First-principles data

ZnSbAsO6 (P-31c, No. 163) by DFT-r2SCAN → principal EFG component Vzz at the Zn site -0.41 ×10²¹ V/m², ηQ(Zn) 0.00, unsigned quadrupole coupling constant (QCC) of Zn 1.21 MHz, highest Zn NQR frequency 0.362 MHz, principal EFG component Vzz at the Sb site 7.12 ×10²¹ V/m², ηQ(Sb) 0.00
Zr4SrBa3O12 (P42/nmc, No. 137) by DFT-r2SCAN → calculated energy band gap 3.88 eV
AgAlO2 (silver aluminate) (R3m, No. 160) by DFT-r2SCAN → me* 0.39 m₀
Ba2LuCu3O6 (P4/mmm) by r2SCAN+U → convex hull distance ΔE_hull 4 meV/atom, mass density 7.01 g/cm3
ZrTiO4 (zirconium titanate) (Pmc21, No. 26) by rigid-ion Morse (force field) → cell volume per atom 12.5 Å³/atom
MnIn (P6/mmm), -2% uniaxial strain along [11-20] by DFT-PBEsol → minimum optical phonon frequency ω_min at the Γ point (imaginary modes negative) 30.38 1/cm
La3Ag2Al (P-3m1) by GAM (remark: doubtful: it includes the strain energy of another functional's geometry) → ΔHf -0.11 eV atom⁻¹
CrP2O7 (C2, No. 5) by r2SCAN+U → magnetization 0.21 T, spin polarisation P(EF) 100 %